Within r²SCAN+D3(BJ)-ATM, KZn2BO3Cl2 (space group R32) is found to have a volume of the unit cell (hexagonal axes, 27 atoms) of 551.0 Å³.
Au3TaS3Te (space group R3m) was studied in DFT (PBEsol), where its volume of the unit cell (hexagonal axes) equals 623.4 Å³ and its number of atoms in the cell equals 24.
WMo5 (space group P2/m) was studied in DFT (r2SCAN), where its volume of the unit cell (Z = 1) equals 94.16 Å³.
Lu3RhO (space group R-3c) was studied in DFT (r2SCAN), where its volume of the unit cell (hexagonal axes, 30 atoms) equals 563.8 Å³.
chalcopyrite zinc germanium arsenide (space group I-42d) was studied in PET-MAD-S 1.6 (machine-learned potential), where its volume of the unit cell equals 361.7 Å³, its number of formula units Z equals 4 and its volume per atom equals 22.61 Å³.
HfTaNb2Ge2 (space group I4mm) was studied in r²SCAN+SOC, where its volume of the unit cell equals 211.8 Å³ and its number of formula units Z equals 2.
Tl2ZnCl4 (space group P21/m) was studied in r²SCAN+rVV10, where its volume of the unit cell (14 atoms) equals 387.7 Å³ and its volume per atom equals 27.69 Å³.
La2RuAlO6 (space group P4/mmm) was studied in DFT (PBEsol), where its volume of the unit cell equals 114.2 Å³, its number of atoms in the cell equals 10 and its volume per atom equals 11.42 Å³.
Within r²SCAN+D3(BJ), La2YScO6 (space group P-6m2) is found to have a volume of the unit cell of 195.5 Å³, a number of formula units Z of 1 and a volume per atom of 19.55 Å³.
Hg4SSe3 (space group P-4m2) was studied in DFT (r2SCAN), where its volume of the unit cell equals 229.2 Å³ and its number of formula units Z equals 1.
Within DFT (PBE), PdSn2 (space group I41/acd) is found to have a volume of the unit cell of 1081 Å³, a number of formula units Z of 16 and a volume per atom of 22.53 Å³.
Within DFT (r2SCAN), indium (space group Cmcm) is found to have a volume of the unit cell of 106.3 Å³, a number of atoms in the cell of 4 and a volume per atom of 26.58 Å³.
SnGe2C4Si (space group I-4) was studied in DFT (PBEsol), where its volume of the unit cell (16 atoms) equals 197.9 Å³.
Within rev-vdW-DF2, Al2TeSe (space group P3m1) is found to have a volume of the unit cell of 224.8 Å³ and a number of formula units Z of 2.
Within DFT (PBEsol), hafnium oxide (space group C2/m) is found to have a volume of the unit cell (Z = 8) of 341.8 Å³ and a volume per atom of 14.24 Å³.
Within DFT (r2SCAN), SrAuO2 (space group C2/m) is found to have a volume of the unit cell of 254.2 Å³ and a number of atoms in the cell of 16.
α-manganese telluride was studied in DFT (PBE), where its volume of the unit cell equals 92.65 Å³ and its number of atoms in the cell equals 4.
RhPd2Be3 (space group P4/mmm) was studied in DFT (r2SCAN), where its volume of the unit cell equals 65.52 Å³ and its number of atoms in the cell equals 6.
full-Heusler YPd2Pb was studied in DFT (PBEsol), where its volume of the unit cell equals 312.0 Å³ and its number of atoms in the cell equals 16.
Within PET-OMat-S (machine-learned potential), WBC (space group P-6m2) is found to have a volume of the unit cell of 28.50 Å³, a number of atoms in the cell of 3 and a volume per atom of 9.500 Å³.
ScCuSn (space group F-43m) was studied in DFT (r2SCAN), where its volume of the unit cell equals 237.8 Å³ and its number of formula units Z equals 4.
Within r²SCAN+rVV10, BaRhSn4 (space group Cmcm) is found to have a volume of the unit cell of 613.9 Å³ and a number of formula units Z of 4.
K2PdTe2 (space group Immm) was studied in DFT (PBEsol), where its volume of the unit cell equals 318.3 Å³ and its number of formula units Z equals 2.
Ag4Co3IrTe8 (space group R-3m) was studied in MACE-MPA-0 (machine-learned potential), where its volume of the unit cell (hexagonal axes, 48 atoms) equals 1227 Å³.